First-principles data

r2SCAN+rVV10 predicts that Cs2MgTe2 in No. 72 has an electron effective mass along the c axis of 0.25 m₀, an electron effective mass along the a axis of 0.26 m₀ and a b-axis electron effective mass of 0.28 m₀.
r2SCAN meta-GGA gives spurrite Ca5Si2O8(CO3) an electron effective mass at 2° from the c axis of 0.64 m₀, a m_n* at 2° to the bc-plane normal of 0.77 m₀ and a b-axis electron effective mass of 0.78 m₀.
r2SCAN+rVV10 gives BaAgAs in I41md an electron mass m* in the basal (ab) plane of 0.098 m₀ and an electron effective mass along the c axis of 0.060 m₀.
r2SCAN meta-GGA gives BiCu2O2(PO4) in No. 62 an electron effective mass along the c axis of 4.8 m₀ and a b-axis electron effective mass of 11 m₀.
r2SCAN+rVV10 predicts that Tl3Re2OBr10 in I4/mmm has an electron mass m* in the basal (ab) plane of 5.6 m₀ and an electron effective mass along the c axis of 3.6 m₀.
r2SCAN+rVV10 gives TlPrP2Se6 in No. 14 an electron effective mass along a direction 5° from [100] of 0.89 m₀, a b-axis electron effective mass of 1.3 m₀ and an effective mass of electrons at an angle of 5° to the normal of the ab plane of 4.2 m₀.
r2SCAN+rVV10 predicts that C17H12O3S in No. 4 has a b-axis electron effective mass of 1.4 m₀ and an effective electron mass along a* of 25 m₀.
r2SCAN+rVV10 gives FrAg3O2 in No. 164 an electron mass m* in the basal (ab) plane of 0.89 m₀ and an electron effective mass along the c axis of 2.3 m₀.
r2SCAN+rVV10 predicts that Sb2SiTe4 in No. 166 has an electron mass m* in the basal (ab) plane of 0.11 m₀ and an electron effective mass along the c axis of 0.45 m₀.
r2SCAN+U gives CrZrNbO6 in P42nm an electron mass m* in the basal (ab) plane of 1.9 m₀ and an electron effective mass along the c axis of 1.1 m₀.
r2SCAN+U gives TlNiAlF6 in P312 an electron mass m* in the basal (ab) plane of 7.4 m₀ and an electron effective mass along the c axis of 6.5 m₀.
r2SCAN+rVV10 gives RbIn3S5 in No. 10 an electron effective mass at 9° from the c axis of 0.69 m₀ and an electron effective mass perpendicular to that direction of 0.44 m₀.
r2SCAN+rVV10 gives Na2MnTe2 in No. 72 an electron effective mass along the a axis of 0.99 m₀, a b-axis electron effective mass of 1.1 m₀ and an electron effective mass along the c axis of 1.2 m₀.
r2SCAN+rVV10 predicts that K2Np2VS6 in No. 12 has a b-axis electron effective mass of 7.3 m₀ and an electron effective mass along the a axis of 7.9 m₀.
r2SCAN meta-GGA predicts that Zn4OF6 in No. 186 has an electron mass m* in the basal (ab) plane of 0.37 m₀ and an electron effective mass along the c axis of 0.39 m₀.
r2SCAN+rVV10 gives CsCeNiS3 in Cmcm an electron effective mass along the c axis of 6.1 m₀ and an electron effective mass along the a axis of 9.3 m₀.